First-principles data

[r²SCAN] PtAg2 in Cmcm: average volume per atom = 17 Å³/atom